Cr (110) deposited on SrO-terminated SrTiO3 (001) by r²SCAN+rVV10 (remark: this method failed a lab check: a work of adhesion's change between two substrates) => reversible work per unit area to separate the interface into two free surfaces 1.01 J/m2, work of adhesion (limited to the metal's work of cohesion) 1.01 J/m2, contact angle 133 degrees
P21/m MoTe2(001) on P3121 IrGe4(0001) by r²SCAN+rVV10 => work per unit area to separate the interface into two free surfaces 0.98 J/m2, d_min (film–substrate) 2.62 Å, contact potential across the interface 0.19 eV
wurtzite BN, -4.5% [11-20] uniaxial strain by non-SCC DFTB (tight binding) => E_strained − E_unstrained 31.65 meV/atom, tension-positive uniaxial stress -37.76 GPa
RhPdAs (P4/nmm), (100) surface, 5.8 Å film by r²SCAN+D3(BJ)-ATM => electron work function 4.71 eV
ScV(PO4)2 (C2/m) by r²SCAN+U shifted to the HSE06 gap => photon energy hν at the 1 per micron onset of direct absorption 4.89 eV, computed absorption onset relative to the band gap 1.46 eV, photon energy hν at the 10 per micron onset of direct absorption 5.28 eV, direct contribution to the absorption coefficient at 589 nm 0.00 per μm, ideal PCE at 0.5 μm absorber thickness (direct transitions only) 0.2 %
KEuSiS4 (P2_1) by rev-vdW-DF2 => lattice parameter a 6.522 Å, unit-cell parameter b 6.522 Å, unit cell dimension c 8.595 Å, lattice angle β 108.04 degrees
MoN2 (P-6m2) by PET-MAD-S 1.6 (machine-learned potential) => lowest Γ-point phonon frequency excluding acoustic modes (imaginary reported as negative) 538.5 1/cm, direction-averaged lattice contribution to the thermal conductivity at 300 K 190.2 W/m·K, in-plane (⊥ c) lattice thermal conductivity at 300 K 186.2 W/m·K, κ_L along the c axis at 300 K 198.1 W/m·K, mean phonon thermal conductivity κ_ph at 300 K, excluding phonon-isotope scattering 252.5 W/m·K
UHTeBr (R3m) by r²SCAN+rVV10 => ΔH_f -1.06 eV/atom
Na3Sr3Bi2Sb (P-62m) by r²SCAN+rVV10 => Sb-site V_zz -7.29 ×10²¹ V/m², η_Q(Sb) 0.00, Sb quadrupolar coupling constant C_Q (absolute value) 95.7 MHz, highest pure quadrupole resonance frequency of antimony 28.7 MHz
Ag5SbS4 (Cmc21), electrons by r²SCAN + spin-orbit coupling (remark: The undoped crystal's own electrons and holes change the coefficient by 10 μV/K or more up to 10¹⁸ per cm³ at 900 K, and the second set's often at heavier doping and lower temperature too. Those values hang on the gap, and on giving electrons and holes the same relaxation time. r2SCAN usually makes a gap too narrow. HSE06 gives these bands a gap of 1.54 eV) => largest ratio of power factor to scattering time at 900 K 24 ×10¹⁰ W/(m K² s)
(11-20) ordered Ga0.5Al0.5Sb surface (R3m) by r²SCAN+rVV10 => surface χ (semilocal DFT) 4.16 eV, surface ionization potential (semilocal DFT) 4.86 eV
SnSe (010) [Cmcm] contacted by Al (100) by r²SCAN+rVV10 with HSE06 band edges (remark: this method failed a lab check: a barrier's change between two metals on one substrate) => electron injection barrier 0.198 eV, hole injection barrier 0.291 eV
La2NiAl7Ge4 (P-421m) by DFT-r2SCAN => minimum nickel–aluminum bond distance d_min 2.46 Å, minimum aluminum–germanium bond distance d_min 2.51 Å, minimum lanthanum–germanium bond distance d_min 3.15 Å
Cu2Sn (Fd-3m) by DFT-r2SCAN => ε′(633 nm) -23, ε_2 at 633 nm 31
(110) ordered In1.5Ga0.5O3 surface (Ia-3), InO2-terminated, with O beneath, from the bulk band edges by DFT-r2SCAN => E_vac − E_CBM 4.96 eV
La3Re2O10 (C2/m) by r²SCAN shifted to the HSE06 gap => computed absorption onset relative to the band gap 0.16 eV, photon energy hν at the 10 per micron onset of direct absorption 1.42 eV, ideal PCE at 0.5 μm absorber thickness (direct transitions only) 23.6 %
Mn3Ir (Pm-3n) by DFT-r2SCAN (remark: not the ground state) => volume 15.0 Å^3/atom
Rb3OI (Pm-3m) by N12 (remark: without LO-TO splitting) => maximum zone-center phonon frequency (no LO-TO splitting) 147 1/cm
Ca4Mg3Zn8Os(CO3)16 (R-3) by HSEsol => volume 9.8 Å^3/atom
BaIr3O6 (Cmcm) by DFT-r2SCAN => crystallographic density D_x 8.81 g/cm3, cohesive energy per atom 5.28 eV/atom, N(E_F) 0.347 per eV per atom
ordered ZrTe0.25Se0.75 (I4mm) by RPA@r²SCAN => ΔH_f -1.25 eV/atom
MgBe2S3 (Cc), at a temperature of 300 K by DFT-r2SCAN => single-grain lattice thermal conductivity κ_l (a axis, 100 nm grain) 11 W/m·K, b-axis κ_ph within one 100 nm crystallite 10 W/m·K, lattice thermal conductivity along the c axis within a single 100 nm grain 11 W/m·K
CsNbO3 (R3m) by SevenNet-l3i5 (machine-learned potential) => lowest Γ-point phonon frequency excluding acoustic modes (imaginary reported as negative) 141.5 1/cm
InSb3STe5 (Cm) by rVV10 => ΔH_f -0.18 eV/atom
CsMgFe2I8 (P1) by r²SCAN+U+rVV10 => maximum local spin magnetic moment μ_spin within a sphere 3.81 μB
KLi4NBr2 (R-3m) by r²SCAN+D4 => computed minimum direct energy gap 1.556 eV
BaAlIn2Ge (Imm2) by HSE12s => volume 26.9 Å^3/atom
La6Pd2N (P2_1/c) by DFT-r2SCAN => computed band-gap energy 0.00 eV
YWO4 (C2) by r²SCAN+U and HSE06 => maximum thickness-shear electromechanical coupling coefficient k² 7.2 %, maximum e_31,f 1.41 C m⁻², maximum piezoelectric energy-harvesting figure of merit (FOM) 7.8 GPa
Mn2HgGa (P4/mmm) by DFT-r2SCAN => crystallographic density D_x 9.70 g/cm3, decomposition energy (negative if stable) 92 meV/atom, cohesive energy per atom 2.49 eV/atom, N(E_F) 0.57 per eV per atom
baddeleyite (ZrO2), interstitial chlorine atom (Cl_i) by DD-RSH-CAM (remark: further charges may be stable) => FWHM at 300 K of the luminescence from electron capture by a centre of charge 0 0.76 eV
CoNiP (P4/nmm), +1.5% (100) biaxial strain by OFR2 (remark: doubtful: the average over energy may be far from the value at the Fermi level itself, and can even change the other way) => density of electronic states g(E) within roughly 0.2 eV on either side of the Fermi level 0.206 states/eV per atom